First-principles data

With PBEsol, we obtain for Cu2GeMnTe4 (Fmm2) a density of states within about 0.4 eV of the Fermi level of 0.305 states/eV per atom, a spin polarisation near the Fermi level of 8.69 % and a largest spin moment on one atom of 3.867 μB.